DFT (r2SCAN) predicts that GaAl₃B₅ [No. 187] has a cell volume (Z = 2) of 180.2 Å³.

DFT (PBEsol) gives Cu₂HgGeTe₂S₂ [No. 31] a cell volume (Z = 2) of 378.8 Å³.

DFT (PBEsol) gives Pd₅Cu₁₀Sn₃ [No. 107] a cell volume of 507.2 Å³ and a number of formula units Z of 2.

r2SCAN+D3(BJ) predicts that YBi₃Se₄F₄ [No. 156] has a cell volume of 257.5 Å³ and a number of formula units Z of 1.

EAM (force field) predicts that Pt₄NiCu₅ [No. 12] has a cell volume of 246.8 Å³ and a number of formula units Z of 2.

DFT (r2SCAN) predicts that CrMnP₂ [No. 26] has a cell volume of 112.0 Å³ and a number of atoms in the cell of 8.

DFT (r2SCAN) gives ScPt2Zn3 [P6/mmm] a cell volume (Z = 1) of 96.67 Å³.

r2SCAN+rVV10 gives SrCaCdBi₂ [No. 36] a cell volume (Z = 4) of 668.8 Å³.

hybrid DFT (HSE06) predicts that Rh5Sb3 [Cmmm] has a cell volume of 257.3 Å³, a number of atoms in the cell of 16 and a volume per atom of 16.08 Å³.

vdW-DF2 gives ordered Ba₀.₅Sr₀.₅Sn₂O₃ [No. 38] a cell volume of 522.7 Å³, a number of atoms in the cell of 24 and a volume per atom of 21.78 Å³.

TM predicts that PtAuAl2 [Fm-3m] has a cell volume of 239.3 Å³ and a number of formula units Z of 4.

DFT (PBE) gives B2 nickel monoaluminide a cell volume (2 atoms) of 24.19 Å³.

PBE+D3(BJ) predicts that zinc-blende CdS [F-43m] has a cell volume of 199.5 Å³ and a number of formula units Z of 4.

PET-OMAD-S (machine-learned potential) gives Ca₂WO₃F₄ [No. 9] a cell volume (40 atoms) of 589.0 Å³.

DFT (r2SCAN) gives Zn₂GaO₂N [No. 36] a cell volume of 279.6 Å³, a number of atoms in the cell of 24 and a volume per atom of 11.65 Å³.

DFT (r2SCAN) predicts that Ti₂FeRhSb₂ [No. 160] has a cell volume (hexagonal axes) of 331.6 Å³ and a number of formula units Z of 3.